[DFT (LDA)] SnMoS4 in Cm: unit-cell volume (Z = 2) = 228.7 Å³, volume per atom = 19.06 Å³
[DFT-HSE06] Sc6GaN7 in I4/mmm: unit-cell volume = 310.0 Å³, number of atoms in the cell = 28, volume per atom = 11.07 Å³
[PET-OMat-S (machine-learned potential)] In3GaPSb2As in Pmm2: volume of the unit cell = 244.5 Å³, number of atoms in the cell = 8
[r2SCAN+rVV10] AuMo2S4Br in Cmm2: volume of the conventional unit cell = 668.5 Å³, number of formula units Z = 4, volume per atom = 20.89 Å³